DFT results

Na2SrVCl6 (space group R3); r2SCAN+U+rVV10; hull distance: 57 meV/atom; crystallographic density Dx: 2.64 g/cc
Li₄P₂O₇ (space group P-1, No. 2); DFT-r2SCAN; average phonon frequency of the Li atoms: 418 cm^-1; average phonon frequency of the P atoms: 640 cm^-1; average phonon frequency of the O atoms: 517 cm^-1